First-principles data

monoclinic CaPbV₂O₈ (C2) | r2SCAN | total magnetization 0.00 μB per formula unit